{"formula": "LuY₇O₁₂", "sg": "I2₁2₁2₁", "xc": "r2SCAN", "rms displacement along one axis at 298 K (Lu) [Å]": 0.061, "rms displacement along one axis at 298 K (Y) [Å]": 0.063, "rms displacement along one axis at 298 K (O) [Å]": 0.074}
{"formula": "Sr₂Cu(PO₄)₂", "sg": "C2/m", "xc": "r2SCAN", "rms displacement along one axis at 298 K (Sr) [Å]": 0.089, "rms displacement along one axis at 298 K (Cu) [Å]": 0.081, "rms displacement along one axis at 298 K (P) [Å]": 0.078, "rms displacement along one axis at 298 K (O) [Å]": 0.102}
{"formula": "Ca₂Al₃O₅(OH)₃", "sg": "Cmce", "xc": "r2SCAN", "rms displacement along one axis at 298 K (Ca) [Å]": 0.091, "rms displacement along one axis at 298 K (Al) [Å]": 0.072, "rms displacement along one axis at 298 K (O) [Å]": 0.091, "rms displacement along one axis at 298 K (H) [Å]": 0.171}
{"formula": "SrMg₂(AsO₄)₂", "sg": "P1̄", "xc": "r2SCAN", "rms displacement along one axis at 298 K (Sr) [Å]": 0.092, "rms displacement along one axis at 298 K (Mg) [Å]": 0.086, "rms displacement along one axis at 298 K (As) [Å]": 0.072, "rms displacement along one axis at 298 K (O) [Å]": 0.095}
{"formula": "SrCaLaSbO₆", "sg": "Pc", "xc": "r2SCAN", "rms displacement along one axis at 298 K (Sr) [Å]": 0.084, "rms displacement along one axis at 298 K (Ca) [Å]": 0.070, "rms displacement along one axis at 298 K (La) [Å]": 0.076, "rms displacement along one axis at 298 K (Sb) [Å]": 0.056, "rms displacement along one axis at 298 K (O) [Å]": 0.090}
{"formula": "La(H2PO2)3", "sg": "P-1", "xc": "r2SCAN", "rms displacement along one axis at 298 K (La) [Å]": 0.099, "rms displacement along one axis at 298 K (H) [Å]": 0.205, "rms displacement along one axis at 298 K (P) [Å]": 0.123, "rms displacement along one axis at 298 K (O) [Å]": 0.137}
{"formula": "La₃NiAlS₇", "sg": "P6₃", "xc": "r2SCAN", "rms displacement along one axis at 298 K (La) [Å]": 0.093, "rms displacement along one axis at 298 K (Ni) [Å]": 0.098, "rms displacement along one axis at 298 K (Al) [Å]": 0.091, "rms displacement along one axis at 298 K (S) [Å]": 0.095}
{"formula": "La₃Ni₄Ga₂", "sg": "C2/m", "xc": "r2SCAN", "rms displacement along one axis at 298 K (La) [Å]": 0.111, "rms displacement along one axis at 298 K (Ni) [Å]": 0.112, "rms displacement along one axis at 298 K (Ga) [Å]": 0.102}